Simulation summary

Task: estimate the r2SCAN+U result for MnSnO4 (space group Cmmm) (at 300 K).
Answer: phonon thermal conductivity along the a axis 38 W/m-K, b-axis lattice thermal conductivity 26 W/m-K and lattice thermal conductivity along the c axis 55 W/m-K

Q: What does r2SCAN+U give for γ-cobalt metavanadate (space group P-1, #2) (for T = 300 K)?
A: The lattice heat conductivity is 4.7 W/m-K, the lattice thermal conductivity κ_l in the absence of isotopic disorder is 4.7 W/m-K, the lattice thermal conductivity κ_L for 100 nm grains is 3.6 W/m-K, the lattice thermal diffusivity α_L is 1.7 mm²/s, the C_V per unit volume is 2.73 MJ/(m³ K) and the anharmonic linewidth/frequency (heat-capacity-weighted, %) is 1.9.

Q: What does r²SCAN give for monoclinic BiMgO(PO₄) (space group P2₁/c, #14) (for T = 300 K)?
A: The lattice heat conductivity is 2.7 W/m-K, the lattice thermal conductivity κ_l in the absence of isotopic disorder is 2.7 W/m-K, the lattice thermal conductivity κ_L for 100 nm grains is 1.9 W/m-K, the lattice thermal diffusivity α_L is 1.2 mm²/s, the C_V per unit volume is 2.29 MJ/(m³ K) and the anharmonic linewidth/frequency (heat-capacity-weighted, %) is 2.7.

Task: estimate the r2SCAN+rVV10 result for chalcopyrite MgSnSb₂ (for T = 600 K).
Answer: lattice heat conductivity 3.3 W/m-K, lattice thermal conductivity κ_l in the absence of isotopic disorder 3.4 W/m-K, lattice thermal conductivity κ_L for 100 nm grains 1.6 W/m-K, lattice thermal diffusivity α_L 2.8 mm²/s, C_V per unit volume 1.19 MJ/(m³ K) and anharmonic linewidth/frequency (heat-capacity-weighted, %) 2.6

Task: estimate the r2SCAN+rVV10 result for triclinic Ag₂AsPS₄ (space group P1, #1) (for T = 300 K).
Answer: lattice heat conductivity 1.2 W/m-K, lattice thermal conductivity κ_l in the absence of isotopic disorder 1.2 W/m-K, lattice thermal conductivity κ_L for 100 nm grains 0.86 W/m-K, lattice thermal diffusivity α_L 0.71 mm²/s, C_V per unit volume 1.64 MJ/(m³ K) and anharmonic linewidth/frequency (heat-capacity-weighted, %) 4.5

Task: estimate the r²SCAN result for BaIn2(P2O7)2 (space group C2/c) (at 600 K).
Answer: lattice heat conductivity 0.94 W/m-K, lattice thermal conductivity κ_l in the absence of isotopic disorder 0.94 W/m-K, lattice thermal conductivity κ_L for 100 nm grains 0.91 W/m-K, lattice thermal diffusivity α_L 0.35 mm²/s, C_V per unit volume 2.66 MJ/(m³ K) and anharmonic linewidth/frequency (heat-capacity-weighted, %) 6.9

Q: What does r2SCAN+U give for rhombohedral molybdenum(III) oxide (space group R-3c, #167) (for T = 300 K)?
A: The phonon thermal conductivity along the a axis is 24 W/m-K, the b-axis lattice thermal conductivity is 24 W/m-K and the lattice thermal conductivity along the c axis is 39 W/m-K.

Task: estimate the r²SCAN result for tetragonal copper bismuth oxide (space group I4cm, #108) (for T = 600 K).
Answer: lattice heat conductivity 2.9 W/m-K, lattice thermal conductivity κ_l in the absence of isotopic disorder 2.9 W/m-K, lattice thermal conductivity κ_L for 100 nm grains 2.3 W/m-K, lattice thermal diffusivity α_L 1.1 mm²/s, C_V per unit volume 2.53 MJ/(m³ K) and anharmonic linewidth/frequency (heat-capacity-weighted, %) 5.4

Task: estimate the r2SCAN+U result for orthorhombic CoFeTa₄O₁₂ (space group Cmmm, #65) (for T = 600 K).
Answer: lattice heat conductivity 3.3 W/m-K, lattice thermal conductivity κ_l in the absence of isotopic disorder 3.3 W/m-K, lattice thermal conductivity κ_L for 100 nm grains 2.8 W/m-K, lattice thermal diffusivity α_L 0.98 mm²/s, C_V per unit volume 3.31 MJ/(m³ K) and anharmonic linewidth/frequency (heat-capacity-weighted, %) 7.4

Task: estimate the r²SCAN result for Ge3Si (space group P-4m2) (at 600 K).
Answer: phonon thermal conductivity along the a axis 27 W/m-K, b-axis lattice thermal conductivity 27 W/m-K and lattice thermal conductivity along the c axis 23 W/m-K

Q: What does r²SCAN give for orthorhombic BaSnSi₂O₆ (space group Cmcm, #63) (for T = 300 K)?
A: The lattice heat conductivity is 3.5 W/m-K, the lattice thermal conductivity κ_l in the absence of isotopic disorder is 3.5 W/m-K, the lattice thermal conductivity κ_L for 100 nm grains is 2.6 W/m-K, the lattice thermal diffusivity α_L is 1.8 mm²/s, the C_V per unit volume is 1.93 MJ/(m³ K) and the anharmonic linewidth/frequency (heat-capacity-weighted, %) is 3.0.

Q: What does r2SCAN+rVV10 give for orthorhombic SiSeS (space group Cmmm, #65) (for T = 300 K)?
A: The phonon thermal conductivity along the a axis is 0.96 W/m-K, the b-axis lattice thermal conductivity is 0.68 W/m-K and the lattice thermal conductivity along the c axis is 21 W/m-K.

Task: estimate the r²SCAN result for monoclinic magnesium sesquicarbide (space group C2/m, #12) (for T = 300 K).
Answer: lattice heat conductivity 14 W/m-K, lattice thermal conductivity κ_l in the absence of isotopic disorder 15 W/m-K, lattice thermal conductivity κ_L for 100 nm grains 10 W/m-K, lattice thermal diffusivity α_L 5.5 mm²/s, C_V per unit volume 2.62 MJ/(m³ K) and anharmonic linewidth/frequency (heat-capacity-weighted, %) 1.6

Task: estimate the r2SCAN+U result for orthorhombic sodium iron phosphate (space group Pnma, #62) (for T = 300 K).
Answer: lattice heat conductivity 1.8 W/m-K, lattice thermal conductivity κ_l in the absence of isotopic disorder 1.8 W/m-K, lattice thermal conductivity κ_L for 100 nm grains 1.6 W/m-K, lattice thermal diffusivity α_L 0.68 mm²/s, C_V per unit volume 2.64 MJ/(m³ K) and anharmonic linewidth/frequency (heat-capacity-weighted, %) 4.8

Task: estimate the r2SCAN+rVV10 result for orthorhombic Sr₃CaS₄ (space group Cmmm, #65) (for T = 300 K).
Answer: lattice heat conductivity 8.9 W/m-K, lattice thermal conductivity κ_l in the absence of isotopic disorder 9.0 W/m-K, lattice thermal conductivity κ_L for 100 nm grains 4.8 W/m-K, lattice thermal diffusivity α_L 5.9 mm²/s, C_V per unit volume 1.49 MJ/(m³ K) and anharmonic linewidth/frequency (heat-capacity-weighted, %) 0.98

Task: estimate the r²SCAN result for monoclinic KCrSnS₄ (space group Pm, #6) (for T = 600 K).
Answer: lattice heat conductivity 1.7 W/m-K, lattice thermal conductivity κ_l in the absence of isotopic disorder 1.7 W/m-K, lattice thermal conductivity κ_L for 100 nm grains 1.3 W/m-K, lattice thermal diffusivity α_L 1.0 mm²/s, C_V per unit volume 1.64 MJ/(m³ K) and anharmonic linewidth/frequency (heat-capacity-weighted, %) 5.1